- orthoferrite YbFeO₃ (Pnma, No. 62): r2SCAN+U iron electric field gradient (V_zz) -1.32 ×10²¹ V/m², η of the EFG at Fe 0.83
- monoclinic RbNaFe₂Cl₆ (C2/c, No. 15): r2SCAN+U+rVV10 rubidium electric field gradient (V_zz) 1.57 ×10²¹ V/m², η of the EFG at Rb 0.35, abs(C_Q) for Rb 5.07 MHz, highest ν_NQR(Rb) 2.59 MHz, sodium electric field gradient (V_zz) 0.20 ×10²¹ V/m², η of the EFG at Na 0.76
- monoclinic BaAu₂Si (Pm, No. 6): r2SCAN meta-GGA barium electric field gradient (V_zz) -8.40 ×10²¹ V/m², η of the EFG at Ba 0.36, abs(C_Q) for Ba 47.9 MHz, highest ν_NQR(Ba) 24.5 MHz, silicon electric field gradient (V_zz) 1.82 ×10²¹ V/m², η of the EFG at Si 0.82
- orthorhombic ScOsH₅ (Cmcm, No. 63): r2SCAN meta-GGA scandium electric field gradient (V_zz) -2.12 ×10²¹ V/m², η of the EFG at Sc 0.05, abs(C_Q) for Sc 11.3 MHz, highest ν_NQR(Sc) 2.41 MHz
- orthorhombic GeS₂F₁₂ (Pnnm, No. 58): r2SCAN+rVV10 germanium electric field gradient (V_zz) 1.44 ×10²¹ V/m², η of the EFG at Ge 0.08, abs(C_Q) for Ge 6.82 MHz, highest ν_NQR(Ge) 1.14 MHz, sulfur electric field gradient (V_zz) -21.9 ×10²¹ V/m², η of the EFG at S 0.00
- monoclinic Rb₂Pb₂Te₂S (C2/m, No. 12): r2SCAN+rVV10 rubidium electric field gradient (V_zz) 5.11 ×10²¹ V/m², η of the EFG at Rb 0.66, abs(C_Q) for Rb 16.5 MHz, highest ν_NQR(Rb) 8.84 MHz, lead electric field gradient (V_zz) 12.3 ×10²¹ V/m², η of the EFG at Pb 0.75
- pyrochlore Lu₂V₂O₇: r2SCAN+U lutetium electric field gradient (V_zz) -30.3 ×10²¹ V/m², η of the EFG at Lu 0.00, abs(C_Q) for Lu 2558 MHz, highest ν_NQR(Lu) 548 MHz, vanadium electric field gradient (V_zz) -6.60 ×10²¹ V/m², η of the EFG at V 0.00
- monoclinic Yb₂ZnOsO₆ (C2/m, No. 12): r2SCAN meta-GGA zinc electric field gradient (V_zz) 4.66 ×10²¹ V/m², η of the EFG at Zn 0.37, abs(C_Q) for Zn 13.7 MHz, highest ν_NQR(Zn) 4.02 MHz
- CsMgAt3 (P63/mmc): r2SCAN+rVV10 cesium electric field gradient (V_zz) 2.49 ×10²¹ V/m², η of the EFG at Cs 0.00, abs(C_Q) for Cs 0.207 MHz, highest ν_NQR(Cs) 0.044 MHz, magnesium electric field gradient (V_zz) -0.071 ×10²¹ V/m², η of the EFG at Mg 0.00
- trigonal TlZnCrCl₆ (P312, No. 149): r2SCAN+U+rVV10 chromium electric field gradient (V_zz) 0.162 ×10²¹ V/m², η of the EFG at Cr 0.00, abs(C_Q) for Cr 0.587 MHz, highest ν_NQR(Cr) 0.294 MHz, chlorine electric field gradient (V_zz) -10.9 ×10²¹ V/m², η of the EFG at Cl 0.73
- Sr2Pd4InGe3 (P-4m2): r2SCAN meta-GGA strontium electric field gradient (V_zz) 1.63 ×10²¹ V/m², η of the EFG at Sr 0.54, abs(C_Q) for Sr 12.1 MHz, highest ν_NQR(Sr) 1.96 MHz, indium electric field gradient (V_zz) -6.74 ×10²¹ V/m², η of the EFG at In 0.00
- monoclinic C₁₀H₁₈Cl₂N₂O₄Zn (C2/c, No. 15): r2SCAN+rVV10 nitrogen electric field gradient (V_zz) -2.47 ×10²¹ V/m², η of the EFG at N 0.94, abs(C_Q) for N 1.22 MHz, highest ν_NQR(N) 1.20 MHz, zinc electric field gradient (V_zz) -1.15 ×10²¹ V/m², η of the EFG at Zn 0.64
- tetragonal Fe₂Rh₄ZnAl (P4/mmm, No. 123): r2SCAN meta-GGA aluminum electric field gradient (V_zz) -0.03 ×10²¹ V/m²
- monoclinic Fe₂Ni₈Si (C2/m, No. 12): r2SCAN meta-GGA iron electric field gradient (V_zz) 1.36 ×10²¹ V/m², η of the EFG at Fe 0.83, silicon electric field gradient (V_zz) -0.45 ×10²¹ V/m², η of the EFG at Si 0.34
- Er2Ni2In (P4/mbm): r2SCAN meta-GGA nickel electric field gradient (V_zz) 6.79 ×10²¹ V/m², η of the EFG at Ni 0.13, abs(C_Q) for Ni 26.6 MHz, highest ν_NQR(Ni) 13.3 MHz, indium electric field gradient (V_zz) 9.86 ×10²¹ V/m², η of the EFG at In 0.00
- orthorhombic Sr₂Au₂Bi (Immm, No. 71): r2SCAN+rVV10 strontium electric field gradient (V_zz) 3.48 ×10²¹ V/m², η of the EFG at Sr 0.17, abs(C_Q) for Sr 25.7 MHz, highest ν_NQR(Sr) 4.27 MHz, bismuth electric field gradient (V_zz) -47.7 ×10²¹ V/m², η of the EFG at Bi 0.24
- orthorhombic Sc₃CoAg₂ (Cmmm, No. 65): r2SCAN meta-GGA cobalt electric field gradient (V_zz) -0.54 ×10²¹ V/m², η of the EFG at Co 0.49, abs(C_Q) for Co 5.43 MHz, highest ν_NQR(Co) 1.14 MHz
- Ba(SeH)I (C2/m): r2SCAN+rVV10 barium electric field gradient (V_zz) 5.45 ×10²¹ V/m², η of the EFG at Ba 0.07, abs(C_Q) for Ba 31.1 MHz, highest ν_NQR(Ba) 15.6 MHz, hydrogen electric field gradient (V_zz) 1.81 ×10²¹ V/m², η of the EFG at H 0.02
- rhombohedral YNi₂CuGa₄ (R3̄m, No. 166): r2SCAN meta-GGA copper electric field gradient (V_zz) -1.21 ×10²¹ V/m², η of the EFG at Cu 0.00, abs(C_Q) for Cu 6.42 MHz, highest ν_NQR(Cu) 3.21 MHz
- trigonal AgFe₂I₆Cl₂ (P3̄, No. 147): r2SCAN+U+rVV10 silver electric field gradient (V_zz) -0.70 ×10²¹ V/m², η of the EFG at Ag 0.00, iron electric field gradient (V_zz) -3.89 ×10²¹ V/m², η of the EFG at Fe 0.00, iodine electric field gradient (V_zz) -37.2 ×10²¹ V/m², η of the EFG at I 0.87
- rhombohedral K₄Rh₃IrSe₈ (R3̄m, No. 166): r2SCAN meta-GGA rhodium electric field gradient (V_zz) 2.25 ×10²¹ V/m², η of the EFG at Rh 0.04
- monoclinic K₄MgZnSn₂ (C2/m, No. 12): r2SCAN meta-GGA tin electric field gradient (V_zz) 2.04 ×10²¹ V/m², η of the EFG at Sn 0.06
- monoclinic ScHfAg (C2/m, No. 12): r2SCAN meta-GGA scandium electric field gradient (V_zz) -1.92 ×10²¹ V/m², η of the EFG at Sc 0.47, abs(C_Q) for Sc 10.2 MHz, highest ν_NQR(Sc) 2.14 MHz, hafnium electric field gradient (V_zz) 14.2 ×10²¹ V/m², η of the EFG at Hf 0.16
- rhombohedral BSeF (R3m, No. 160): r2SCAN+rVV10 fluorine electric field gradient (V_zz) 15.0 ×10²¹ V/m², η of the EFG at F 0.00